| Formula | Space group | Case | Method | Work function [eV] |
|---|---|---|---|---|
| ZrNiSi2 | Cmcm | (001) surface, 5.7 Å film | BEEF-vdW | 4.7 |
| Sr6Bi3O2 | I4/mmm | (001) surface, ending in Sr over Bi | r2SCAN+rVV10 | 3.7 |
| Fe3GaGe2 | P6/mmm | (10-11)-oriented surface, outermost layer Ge, subsurface FeGa | r²SCAN | 4.8 |
| LaRu3C | Pm-3m | (110)-oriented surface | r2SCAN+rVV10 | 3.1 |
| AgO (silver(II) oxide) | Pm-3n | (100)-oriented surface | r²SCAN | 5.7 |
| Sc3V2Si3 | P63/mcm | (11-22)-oriented surface | r²SCAN | 3.6 |
| ZrRh | Pm-3m | (210) surface | r²SCAN | 3.7 |
| K3Sb2 | C2/c | (110)-oriented surface, 12.9 Å thick layer | vdW-DF-cx | 2.0 |
| half-Heusler MgPdSb | F-43m | (110) surface, 11.1 Å film | DFT-LDA | 4.6 |
| HfVMo | Imma | (103)-oriented surface | r²SCAN | 3.8 |
| TiHg | P4/mmm | (100) surface | r²SCAN | 4.1 |
| BiSe2 | P-3m1 | (01-12) surface | r2SCAN+rVV10 | 5.1 |
| Nb3C2N | P63/mmc | (10-12)-oriented surface | r²SCAN | 3.6 |
| HoCu4Cd | F-43m | (110) surface, ending in half a plane of Cu over HoCu2Cd | r²SCAN | 4.2 |
| Mn2Co4Si | R-3m | (10-11)-oriented surface | r²SCAN | 3.9 |
| HfNiZn5 | P4/mmm | (100)-oriented surface, outermost layer HfNiZn2, subsurface 3 Zn | r²SCAN | 4.3 |